* rhombohedral Cl₁₈LaNb₆Rb (space group #146): r2SCAN+rVV10 V/N 25.0 Å³ per atom
* monoclinic AlAs₁₆Mg₇Zn₁₆ (space group #12): B3LYP V/N 20.1 Å³ per atom